Crystal  Symmetry  Theory  Mean distance from the S site to its 3 nearest neighbours [Å]
ordered Mg0.5Hg0.5S  C2/c  PBEsol  2.476